Within DSH, a neutral Ni-on-Sc antisite (Ni_Sc) in ScNiF5 (No. 15) (28-atom simulation cell) (remark: not the ground state; doubtful) is found to have a calculated max. energy gap near EF of 4.599 eV.